Simulation summary

Task: estimate the PBEsol result for Ti₂Mo₂CN (Cmmm, No. 65).
Answer: cell volume 146.8 Å³ and number of atoms in the cell 12